Simulation summary

According to r2SCAN with HSE06 band edges, the Ni3Sn4/GaAs (100) interface (remark: this method failed its lab check) has a barrier height ΦBn of 0.68 eV and a barrier height ΦBp of 0.55 eV.

According to r2SCAN+rVV10 with HSE06 band edges, α-V3S (110) on chalcopyrite AgInTe2 (001) (remark: this method failed a lab check: a barrier's change between two metals on one substrate) has a barrier height ΦBn of 0.26 eV and a barrier height ΦBp of 0.54 eV.

At the r2SCAN+rVV10 with HSE06 band edges level, cubic ScSb (100) on hexagonal InGaO3 (11-20) (remark: this method failed a lab check: a barrier's change between two metals on one substrate) shows a barrier height ΦBn of -0.202 eV and a barrier height ΦBp of 3.50 eV.

At the r2SCAN with HSE06 band edges level, the LaRu2/GaSb (110) interface (remark: this method failed its lab check) shows a barrier height ΦBn of 0.37 eV and a barrier height ΦBp of 0.17 eV.

According to r2SCAN+rVV10 with HSE06 band edges, tetragonal TiAl (101) on orthorhombic Ca3VN3 (010) (remark: this method failed a lab check: a barrier's change between two metals on one substrate) has a barrier height ΦBn of 0.69 eV and a barrier height ΦBp of 1.22 eV.

According to r2SCAN+rVV10 with HSE06 band edges, hexagonal Ti (0001) on tetragonal ZnGeP2 (110) (remark: this method failed a lab check: a barrier's change between two metals on one substrate) has a barrier height ΦBn of 0.923 eV and a barrier height ΦBp of 0.944 eV.

At the r2SCAN with HSE06 band edges level, the Zr2Ga/AlAs (001) interface (remark: this method failed its lab check) shows a barrier height ΦBn of 0.58 eV and a barrier height ΦBp of 1.41 eV.

At the r2SCAN+rVV10 with HSE06 band edges level, MgCO3 (10−14) (calcite type) with a Bi (0001) overlayer shows a barrier height ΦBn of 2.84 eV.

According to r2SCAN+rVV10 with HSE06 band edges, orthorhombic VB (010) on cubic CdSe (110) (remark: this method failed a lab check: a barrier's change between two metals on one substrate) has a barrier height ΦBn of -0.32 eV and a barrier height ΦBp of 1.71 eV.

At the r2SCAN+rVV10 with HSE06 band edges level, NaCl-type ThGe (100) on monoclinic MgWO4 (010) (remark: this method failed a lab check: a barrier's change between two metals on one substrate) shows a barrier height ΦBn of 0.31 eV and a barrier height ΦBp of 4.50 eV.

At the r2SCAN+rVV10 with HSE06 band edges level, Fm-3m Au(110) on P-3m1 CaZn2As2(0001) (remark: this method failed a lab check: a barrier's change between two metals on one substrate) shows a barrier height ΦBn of 0.766 eV and a barrier height ΦBp of 0.448 eV.

According to r2SCAN+rVV10 with HSE06 band edges, hcp Er (10-10) on spinel MgIn2S4 (100) (remark: this method failed a lab check: a barrier's change between two metals on one substrate; 4f levels left out) has a barrier height ΦBn of 0.11 eV and a barrier height ΦBp of 2.62 eV.

According to r2SCAN+rVV10 with HSE06 band edges, Pm-3n Nb3Sn(110) on F-43m GaP(110) (remark: this method failed a lab check: a barrier's change between two metals on one substrate) has a barrier height ΦBn of 1.35 eV and a barrier height ΦBp of 0.86 eV.

According to r2SCAN+rVV10 with HSE06 band edges, trigonal Sc2C (0001) on rhombohedral Ga3PO7 (11-20), lattice match 2 (remark: this method failed a lab check: a barrier's change between two metals on one substrate) has a barrier height ΦBn of 0.505 eV and a barrier height ΦBp of 4.96 eV.

According to r2SCAN with HSE06 band edges, the MgEr/GaP (100) interface (remark: this method failed its lab check; 4f levels left out) has a barrier height ΦBn of 0.74 eV and a barrier height ΦBp of 1.50 eV.

At the r2SCAN with hybrid band edges level, the amorphous ScN0.39O0.91–4H-SiC interface (remark: a learned potential made the glass; this method failed a lab check: barrier for electrons) shows a conduction band offset (barrier for electrons) of -0.248 eV.